Simulation summary

When InGaPSb [#25] is calculated with vdW-DF2, the unit-cell volume is 245.0 Å³ and the number of formula units Z is 2.